First-principles data

According to r2SCAN meta-GGA, NdTeF [P4/nmm] has a nearest-neighbour Nd–F distance of 2.58 Å and a nearest-neighbour Nd–Te distance of 3.21 Å.